Calculated properties

| Formula | Symmetry | Case | Method | Remark | Activation energy for dissociative chemisorption of CH<sub>4</sub>(g) (ML potential energies and geometries) [eV] | Dissociation barrier of adsorbed CH<sub>4</sub> (MLIP, on MLIP-relaxed structures) [eV] | Energy of the CH<sub>4</sub> dissociation transition state, optimised and evaluated with a machine-learned interatomic potential [eV] | co-adsorption energy of neighbouring CH<sub>4</sub> fragments from a machine-learning interatomic potential at its own optimised geometries [eV] |
|---|---|---|---|---|---|---|---|---|
| monoclinic Rh<sub>2</sub>In<sub>2</sub>Sn | P2<sub>1</sub>/m, #11 | (001)-oriented surface | PET-MAD, on structures that it relaxed and DFT didn't | on (001), next to Rh | 1.19 | 1.31 | 1.19 | 0.85 |